First-principles data

Within r2SCAN, the (11-1) face of monoclinic Ba6La2In4O15 (space group Cc) (remark: with the H2O split) is found to have an adsorption energy of H2O of -2.63 eV.